r2SCAN+rVV10 gives K2Na6Ni3Ga4 (P-3m1) an E_form of -0.1 eV per atom.

DFT (PBE) gives monoclinic B2CO5 (C2) (no spin) an E_form of -1.8 eV per atom.

r2SCAN meta-GGA predicts that hexagonal YbAgPb (P-6m2) has an E_form of -0.5 eV per atom.

r2SCAN+rVV10 gives monoclinic K2Pb2Se3 (C2/c) an E_form of -0.9 eV per atom.

r2SCAN+rVV10 predicts that cubic CrSbTe (P2_13) has an E_form of -0.3 eV per atom.

r2SCAN meta-GGA gives orthorhombic Sc3FeC4 (Immm) an E_form of -0.5 eV per atom.

r2SCAN meta-GGA predicts that Y2BeGe2 (P4/mbm) has an E_form of -0.6 eV per atom.

r2SCAN+rVV10 gives tetragonal Tl6SCl4 (P4/mnc) an E_form of -1.0 eV per atom. In experiments on Tl6SCl4 (phase not stated), the formation enthalpy is -928.1 kJ/mol (298 K, EMF).